Computed values

Formula & Space group & Method & Lowest optical phonon at the zone centre (negative if imaginary) [cm⁻¹] & Mean linear thermal expansion coefficient at 300 K [10⁻⁶/K] & Mean Grüneisen parameter at 300 K & Heat capacity at constant pressure at 300 K [J/(mol K)] & Entropy at 298.15 K [J/(mol K)] \\
\hline
Nb2BAs & No. 194 & DFT (PBEsol) & 127.2 & 5.536 & 1.440 & 83.16 & 87.84 \\